{"formula": "Ni1 Si1 Zr1", "sg": "#62", "xc": "DFT (r2SCAN)", "cell volume [Å³]": 178.2, "number of atoms in the cell": 12, "volume per atom [Å³]": 14.85}